r2SCAN+rVV10 gives SiB5CP5 in P3m1 a total spin moment of 0.00 μB per formula unit. r2SCAN predicts that CrCoSiP in #4 has a total spin moment of 0.00 μB per formula unit. PBEsol gives ZrTa3N4 in Pm-3m a total spin moment of 0.00 μB per formula unit. r2SCAN gives Cs2Ag3CrO4 in #72 (remark: another spin order may be lower) a total spin moment of 1.86 μB per formula unit. r2SCAN gives TlPb6S7 in #2 a total spin moment of 0.00 μB per formula unit. PBE predicts that TiHg in #123 has a total spin moment of 0.00 μB per formula unit. PBEsol gives RbSmTe2 in #166 (remark: other calculations of this phase find no net moment) a total spin moment of 5.01 μB per formula unit. BLYP+U+SOC predicts that DyAu2Al2 in P4/nmm (remark: other calculations of this phase find no net moment) has a total spin moment of 5.07 μB per formula unit. WC predicts that TlAgMnSnI6 in #146 (remark: another spin order may be lower) has a total spin moment of 5.0 μB per formula unit. LDA predicts that L12 PtFe3 in #221 has a total spin moment of 8.09 μB per formula unit. r2SCAN gives Ti3Pd2Te in #139 (remark: the magnetic order is undecided) a total spin moment of 1.38 μB per formula unit. r2SCAN gives NaPd5Si2 in #139 a total spin moment of 0.00 μB per formula unit. r2SCAN gives NbNi3Se4 in #215 a total spin moment of 3.00 μB per formula unit. r2SCAN gives NdTb in #187 (remark: 4f moments left out) a total spin moment of 0.00 μB per formula unit. r2SCAN predicts that SrSiN2 in #122 has a total spin moment of 0.00 μB per formula unit. LDA gives Nb3Ru6MnFe2 in #71 (remark: another spin order may be lower) a total spin moment of 12.86 μB per formula unit. r2SCAN+rVV10 gives MnW6ReSe16 in #38 (remark: the magnetic order is undecided) a total spin moment of 2.00 μB per formula unit. PBEsol gives RaPtSb in #187 a total spin moment of 0.00 μB per formula unit. r2SCAN gives Ta2FePtSn2 in #160 a total spin moment of 0.00 μB per formula unit. r2SCAN gives Sc4TiC4 in #12 (remark: the magnetic order is undecided) a total spin moment of 0.4 μB per formula unit. r2SCAN predicts that MnGa2AlS6 in #15 has a total spin moment of 0.00 μB per formula unit. r2SCAN gives alpha-AgVO3 in #15 a total spin moment of 0.00 μB per formula unit. r2SCAN predicts that ScHf2ZrN5 in #63 has a total spin moment of 0.00 μB per formula unit. r2SCAN predicts that MnFe3As8 in #10 has a total spin moment of 0.00 μB per formula unit. r2SCAN0 predicts that BaSm2CuO5 in #62 (remark: in its own antiferromagnetic order; 4f moments left out) has a total spin moment of 0.00 μB per formula unit. HSE06 predicts that GaAl2P3 in Imm2 has a total spin moment of 0.00 μB per formula unit. r2SCAN+rVV10 predicts that NaFeS2 in #1 has a total spin moment of 0.00 μB per formula unit. PBEsol+SOC gives Ni2Cu3Ag3Al2 in #6 a total spin moment of 0.42 μB per formula unit. r2SCAN predicts that CaFe2AsP in #107 has a total spin moment of 0.00 μB per formula unit. r2SCAN predicts that Mn6Fe7 in I4/mmm has a total spin moment of 0.00 μB per formula unit. r2SCAN gives Cu3RuO6 in #148 a total spin moment of 1.0 μB per formula unit. r2SCAN gives Ti4ZnGa3 in #69 a total spin moment of 0.00 μB per formula unit.